Calculated properties

* rhombohedral SrLaTe2 [R-3m]: DFT-PBE volume of the unit cell (hexagonal axes, 12 atoms) 427.3 Å³, volume per atom 35.61 Å³
* In5AsAlP7 [R3m]: DFT-r2SCAN volume of the unit cell (hexagonal axes) 1028 Å³, number of formula units Z 3
* defect chalcopyrite ZnGa2S4: DFT-r2SCAN volume of the unit cell (Z = 2) 293.3 Å³
* monoclinic Fe5Te4 [C2/m]: DFT-r2SCAN volume of the unit cell 363.4 Å³, number of atoms in the cell 18
* monoclinic Mg4Ni3 [C2/m]: DFT-r2SCAN volume of the unit cell (14 atoms) 222.0 Å³
* Nb2Ti2GeSi [P4mm]: r2SCAN+SOC volume of the unit cell 96.11 Å³, number of formula units Z 1, volume per atom 16.02 Å³
* hexagonal Ca2PBr [P-6m2]: DFT (LDA) volume of the unit cell 118.3 Å³, number of atoms in the cell 4
* rhombohedral CaAl9Bi2Sb7Te [R3m]: DFT-r2SCAN volume of the unit cell (hexagonal axes) 3640 Å³, number of atoms in the cell 120